{"compound": "tetragonal Ca₂Sb", "space_group": "I4/mmm, no. 139", "method": "HSE06+SOC", "intrinsic carrier density at 300 K [cm⁻³]": 1.5e+16, "intrinsic carrier density at 600 K [cm⁻³]": 3.2e+18, "intrinsic carrier density at 900 K [cm⁻³]": 2.4e+19}